Calculated properties

r²SCAN gives tetragonal Nb2FeIn (No. 123) a CIELAB lightness of 79, a CIE 1976 a* coordinate of 2, a CIELAB b* of 1 and a chroma in the CIE L*a*b* colour space of 2.

r2SCAN+rVV10 gives monoclinic tantalum iridium tetratelluride (No. 8) an absorption cross section per particle volume (C_abs/V) for a small sphere immersed in water, 400 to 700 nm of 8.9 μm²/μm³ and an absorption cross section per particle volume (C_abs/V) for a small sphere immersed in water, 700 to 1350 nm of 2.9 μm²/μm³.

r2SCAN+rVV10 gives a (0 1 0)-oriented monoclinic NiS6F2 surface (No. 12) (top layer F, then 2 S, from the bulk band edges) an E_vac − E_VBM of 6.19 eV.

r²SCAN predicts that trigonal Ba3MgPt2O9 (No. 164) has a compression modulus of 143 GPa.